DFT results

orthorhombic CoYGe in Pnma, no. 62 by r²SCAN -> specific heat at 300 K 0.332 J/(g K), electrons part of heat capacity 0.9 J/(mol K)
orthorhombic Zr4N in Cmce, no. 64 by r²SCAN -> specific heat at 300 K 0.299 J/(g K), electrons part of heat capacity 2.0 J/(mol K)
tetragonal In5CoLa in P4/mmm, no. 123 by r²SCAN -> specific heat at 300 K 0.230 J/(g K), electrons part of heat capacity 2.1 J/(mol K)
rock-salt HfN in Fm-3m by r²SCAN -> specific heat at 300 K 0.213 J/(g K), electrons part of heat capacity 0.4 J/(mol K)
B2 RuV by r²SCAN -> specific heat at 300 K 0.322 J/(g K), electrons part of heat capacity 1.4 J/(mol K)
Ta5Ni4P4 in I4/m by r²SCAN -> specific heat at 300 K 0.234 J/(g K), electrons part of heat capacity 4 J/(mol K)
Heusler InAg2Nd by r²SCAN -> specific heat at 300 K 0.216 J/(g K), electrons part of heat capacity 0.8 J/(mol K)
trigonal FeMnGe in P-3m1, no. 164 by r²SCAN -> specific heat at 300 K 0.398 J/(g K), electrons part of heat capacity 1.2 J/(mol K)
orthorhombic PtScSi in Pnma, no. 62 by r²SCAN -> specific heat at 300 K 0.261 J/(g K), electrons part of heat capacity 0.9 J/(mol K)
cubic TaTi7C8 in Fm-3m, no. 225 by r²SCAN -> specific heat at 300 K 0.459 J/(g K), electrons part of heat capacity 2 J/(mol K)
1T-PdTe2 by r2SCAN+rVV10 -> specific heat at 300 K 0.207 J/(g K), electrons part of heat capacity 0.9 J/(mol K)
L10 NiFe in P4/mmm, no. 123 by r²SCAN -> specific heat at 300 K 0.418 J/(g K), electrons part of heat capacity 0.8 J/(mol K)